{"compound": "KScCrCl6", "space_group": "C2/c", "method": "HSE06 hybrid DFT", "calculated band gap [eV]": 3.22}
{"compound": "monoclinic Ba2AmWO6", "space_group": "C2/m", "method": "r2SCAN+U", "calculated band gap [eV]": 0.39}
{"compound": "rhombohedral Ba3As2S8", "space_group": "R-3m", "method": "HSE06 hybrid DFT", "calculated band gap [eV]": 1.91}
{"compound": "tetragonal Co2Ni3Cu2", "space_group": "I4mm", "system": "(100) surface, 4.9 Å thick", "method": "r2SCAN meta-GGA", "calculated band gap [eV]": 0.00}